Calculated properties

## In2AlAs2Sb (space group P3m1)
PET-OMAD-S (machine-learned potential) results
conventional cell volume (Z = 1): 170.3 Å³
volume per atom: 28.39 Å³

## In3AlSb4 (space group Pmm2)
DFT-LDA results
conventional cell volume: 260.4 Å³
number of atoms in the cell: 8

## hcp scandium
optB86b-vdW results
conventional cell volume (2 atoms): 47.70 Å³

## lithium aluminum nitride (space group Pn-3m)
r2SCAN meta-GGA results
conventional cell volume (Z = 2): 100.2 Å³
volume per atom: 8.350 Å³

## Pb3ZrTi2O9 (space group Pm)
SevenNet-l3i5+D3(BJ) (machine-learned potential) results
conventional cell volume: 203.3 Å³
number of formula units Z: 1

## SrPbTi2O6 (space group P4/mmm)
r2SCAN meta-GGA results
conventional cell volume: 121.1 Å³
number of formula units Z: 1

## YBi2O4Cl (space group P4/mmm)
GGA-PBE results
conventional cell volume (8 atoms): 140.3 Å³

## Li (space group Im-3m)
GGA-PBEsol results
conventional cell volume (2 atoms): 40.60 Å³

## CoPd (space group Pmma)
SevenNet-l3i5 (machine-learned potential) results
conventional cell volume (4 atoms): 53.92 Å³

## LuCo3O6 (space group Cmcm)
r2SCAN meta-GGA results
conventional cell volume (Z = 4): 420.0 Å³

## TiGeN2O (space group Cc)
OFR2 results
conventional cell volume (20 atoms): 306.9 Å³
volume per atom: 15.35 Å³

## tin(II) sulfide (space group P41212)
r²SCAN+rVV10 results
conventional cell volume (Z = 8): 403.7 Å³
volume per atom: 25.23 Å³

## Zr3Nb2Ga3 (space group P63/mcm)
r2SCAN meta-GGA results
conventional cell volume (Z = 2): 302.1 Å³

## LaYO2F2 (space group P4mm)
r2SCAN meta-GGA results
conventional cell volume: 88.40 Å³
number of atoms in the cell: 6

## BaSnF6 (space group Fm-3m)
PET-MAD-S 1.6 (machine-learned potential) results
conventional cell volume: 767.2 Å³
number of formula units Z: 4
volume per atom: 23.98 Å³

## TiV2As (space group I4/mcm)
GGA-PBE results
conventional cell volume: 468.8 Å³
number of atoms in the cell: 32

## Ba2HgCd2Bi3 (space group Cmcm)
r²SCAN+rVV10 results
conventional cell volume: 1048 Å³
number of atoms in the cell: 32

## Cd2SnSe4 (space group I-42m)
PET-OMat-S (machine-learned potential) results
conventional cell volume (Z = 2): 436.8 Å³
volume per atom: 31.20 Å³

## Y3GaP4 (space group Pm-3m)
GGA-PBEsol results
conventional cell volume (8 atoms): 170.4 Å³

## Co8Ni23Os (space group P4/mmm)
r2SCAN meta-GGA results
conventional cell volume (Z = 1): 344.6 Å³

## YHfCu (space group P4/nmm)
r2SCAN meta-GGA results
conventional cell volume: 133.2 Å³
number of formula units Z: 2

## LiZrIrSn (space group F-43m)
r2SCAN meta-GGA results
conventional cell volume: 269.3 Å³
number of atoms in the cell: 16

## La6Al2NO (space group Fm-3m)
GGA-PBEsol results
conventional cell volume: 997.4 Å³
number of formula units Z: 4

## Mg5Ni4Ag (space group P4/mmm)
r2SCAN meta-GGA results
conventional cell volume: 145.9 Å³
number of formula units Z: 1